Calculated properties

PBE0 run on monoclinic ZrO2 (P21/c), C on O's site (remark: the host may rearrange around C_O(+4)) finished: metastable transition level above valence band (+5/+4) = 2.28 eV
hybrid DFT (HSE06) run on cassiterite (SnO2), niobium–nitrogen complex (Nb_Sn–N_O) (remark: N_O–Nb_Sn(+6) may not be converged; the host may rearrange around N_O–Nb_Sn(+6)) finished: metastable transition level above valence band (+6/+5) = 0.96 eV, metastable transition level below conduction band (+6/+5) = 1.88 eV